{"compound": "cubic RbMnF3", "method": "LDA", "conventional cell volume (5 atoms) [Å³]": 70.00}
{"compound": "TiNF", "space_group": "Pmmn", "method": "rev-vdW-DF2", "cell volume V (6 atoms) [Å³]": 70.14}
{"compound": "stishovite (SiO2)", "space_group": "P4_2/mnm", "method": "PBEsol", "cell volume V [Å³]": 47.20, "number of formula units Z": 2}
{"compound": "BaScO2F", "space_group": "P4/mmm", "method": "SevenNet-l3i5 (machine-learned potential)", "volume of the conventional unit cell (5 atoms) [Å³]": 74.36}
{"compound": "K2NaMoO3F3", "space_group": "P4_2nm", "method": "r²SCAN", "cell volume [Å³]": 294.8, "number of formula units Z": 2}
{"compound": "Fe7Pd", "space_group": "Im-3m", "method": "HSE06", "conventional cell volume [Å³]": 203.8, "number of atoms in the cell": 16}
{"compound": "NbAg2", "space_group": "Immm", "method": "MS-PBEl", "volume of the conventional unit cell [Å³]": 102.2, "number of atoms in the cell": 6, "volume per atom [Å³]": 17.03}
{"compound": "Zr2TiB6", "space_group": "P6/mmm", "method": "r²SCAN", "volume of the conventional unit cell [Å³]": 174.4, "number of atoms in the cell": 18, "volume per atom [Å³]": 9.690}
{"compound": "RaCd2P2", "space_group": "I4/mmm", "method": "PET-MAD-S 1.6 (machine-learned potential)", "unit cell volume (Z = 2) [Å³]": 262.2, "volume per atom [Å³]": 26.22}
{"compound": "YbSe", "space_group": "Pm-3m", "method": "MS0", "unit cell volume [Å³]": 45.31, "number of formula units Z": 1}
{"compound": "YScSb2", "space_group": "P-3m1", "method": "MACE-MPA-0 (machine-learned potential)", "unit cell volume [Å³]": 114.5, "number of formula units Z": 1}
{"compound": "Al2Sn3N4", "space_group": "P-3m1", "method": "r2SCAN+rVV10", "unit cell volume (Z = 1) [Å³]": 130.9, "volume per atom [Å³]": 14.54}
{"compound": "Rb4BeP2", "space_group": "R-3m", "method": "r2SCAN+rVV10", "volume of the conventional unit cell (hexagonal axes, 21 atoms) [Å³]": 743.2}
{"compound": "MgHgSe2", "space_group": "Pmn2_1", "method": "PBEsol", "unit cell volume [Å³]": 220.0, "number of formula units Z": 2, "volume per atom [Å³]": 27.50}
{"compound": "Al2Te3", "space_group": "R-3c", "method": "CHGNet 0.3.0 (machine-learned potential)", "volume of the conventional unit cell (hexagonal axes, Z = 6) [Å³]": 839.2, "volume per atom [Å³]": 27.97}
{"compound": "CrUO6", "space_group": "I-4", "method": "r2SCAN+U", "unit-cell volume (Z = 2) [Å³]": 307.8}
{"compound": "Ga5PAsSb3", "space_group": "Imm2", "method": "PET-OMAD-S (machine-learned potential)", "volume of the unit cell (20 atoms) [Å³]": 509.4}
{"compound": "CaYRh2", "space_group": "Fm-3m", "method": "rMS-RPBEl", "unit-cell volume (Z = 4) [Å³]": 321.2}
{"compound": "Cs3NaCe3Te8", "space_group": "R-3m", "method": "r2SCAN+rVV10", "unit cell volume (hexagonal axes, Z = 3) [Å³]": 1899}
{"compound": "CrSn2", "space_group": "P6_222", "method": "SevenNet-l3i5 (machine-learned potential)", "remark": "not the ground state", "unit cell volume (9 atoms) [Å³]": 188.1}
{"compound": "Ca2Y2O5", "space_group": "P6_3mc", "method": "r2SCAN+rVV10", "volume of the conventional unit cell [Å³]": 249.5, "number of atoms in the cell": 18}
{"compound": "Mg3SnO", "space_group": "Pm-3m", "method": "r2SCAN+rVV10", "volume of the conventional unit cell [Å³]": 81.30, "number of atoms in the cell": 5, "volume per atom [Å³]": 16.26}
{"compound": "CsFeTe2O6", "space_group": "P6_3mc", "method": "PBE+U", "volume of the conventional unit cell [Å³]": 384.0, "number of formula units Z": 2}
{"compound": "wurtz-stannite Li2CdGeS4", "method": "r²SCAN", "volume of the conventional unit cell (16 atoms) [Å³]": 340.5, "volume per atom [Å³]": 21.28}
{"compound": "CaCd2Si2I6F8", "space_group": "P-3", "method": "r²SCAN", "unit cell volume [Å³]": 576.5, "number of formula units Z": 1}
{"compound": "TlCaBr3", "space_group": "Cmcm", "method": "r2SCAN+rVV10", "unit cell volume [Å³]": 634.6, "number of atoms in the cell": 20}
{"compound": "ZnSnSSe", "space_group": "P2/m", "method": "r²SCAN", "unit-cell volume (Z = 2) [Å³]": 172.4}
{"compound": "Rh4Sn3As", "space_group": "Pm", "method": "r²SCAN", "cell volume V [Å³]": 142.7, "number of atoms in the cell": 8}
{"compound": "CoPt3Ni3", "space_group": "Imm2", "method": "PET-OMat-S (machine-learned potential)", "unit cell volume [Å³]": 182.8, "number of atoms in the cell": 14}
{"compound": "KSbF6", "space_group": "Fm-3m", "method": "r²SCAN", "volume of the unit cell [Å³]": 741.8, "number of formula units Z": 4}
{"compound": "Sn4TeS7", "space_group": "Fmm2", "method": "HSE06+D3(BJ)", "volume of the conventional unit cell (48 atoms) [Å³]": 1253}
{"compound": "BaSn5", "space_group": "P6/mmm", "method": "vdW-DF3-opt2", "unit cell volume (Z = 1) [Å³]": 179.5}